First-principles data

C₄H₇ClN₂Na₂O₄S (Imma, orthorhombic) / r²SCAN+rVV10 / n(H 1s) per atom summed over filled states 0.4 / centroid of the occupied H 1s PDOS (E_VBM = 0) -7.56 eV / n(S 3p) per atom summed over filled states 4.4 / centroid of the occupied S 3p PDOS (E_VBM = 0) -1.67 eV / n(Cl 3p) per atom summed over filled states 5.7 / centroid of the occupied Cl 3p PDOS (E_VBM = 0) -2.27 eV
VMnCoGa (F-43m) / r2SCAN / compression modulus 89 GPa
bismuth scandium oxide (R3c, rhombohedral) / DD-RSH-CAM with spin-orbit coupling / computed bandgap difference (lowest direct − fundamental, DD-RSH-CAM) 0.04 eV
Ru₃Al/amorphous SiO₂ / r2SCAN (remark: a learned potential made the glass) / effective work function (EWF) 4.290 eV / vacuum work function of the separated metal slab 4.466 eV / W_sep (unrelaxed) 0.922 J/m²
NbBaF₆ (R3̄m, rhombohedral) / r2SCAN / Bader volume averaged over Ba sites 23.5 Å^3 / Bader volume averaged over Nb sites 10.0 Å^3 / Bader volume averaged over F sites 14.7 Å^3
Cs3As (P63cm) / HSEsol / computed E_gap 0.5 eV
SnTiGeO₆ (P3̄1c, trigonal), evaluated at temperature T = 600 K / r2SCAN / median mean free path of heat-carrying phonons 32 nm / thermal-conductivity-weighted median phonon group velocity 4.1 km/s / median relaxation time τ of the heat carriers 6.1 ps
Ni₁₃As₂ (P1̄, triclinic) / r2SCAN / mean Bader effective charge QB of Ni 0.03 e / mean Bader effective charge QB of As -0.18 e